At the DFT-LDA level, CuHgSBr (space group Pmma) shows a cell volume (16 atoms) of 356.0 Å³.

At the r2SCAN meta-GGA level, WAs2 (space group P63/mmc) shows a conventional cell volume of 115.6 Å³, a number of formula units Z of 2 and a volume per atom of 19.26 Å³.

According to r2SCAN meta-GGA, Sc4P3S (space group Cmmm) has a unit cell volume of 296.4 Å³ and a number of atoms in the cell of 16.

According to SevenNet-0 (machine-learned potential), Pd5Ni (space group C2/m) has a unit cell volume (12 atoms) of 177.3 Å³ and a volume per atom of 14.77 Å³.

At the SOGGA level, InGeSb (space group R3m) shows a unit cell volume (hexagonal axes) of 447.6 Å³, a number of formula units Z of 6 and a volume per atom of 24.87 Å³.

According to MACE-MPA-0 (machine-learned potential), cobalt (space group Fmmm) (remark: not the ground state; doubtful: it relaxed to a cell whose proportions differ from the given one's by over 8%) has a volume of the unit cell of 44.40 Å³ and a number of atoms in the cell of 4.

According to SevenNet-0+D3(BJ) (machine-learned potential), KCaCO3F (space group P-6m2) has a volume of the unit cell (Z = 1) of 101.4 Å³.

At the HSE06 hybrid DFT level, CoPtCu2 (space group C2/m) shows a conventional cell volume (8 atoms) of 104.1 Å³.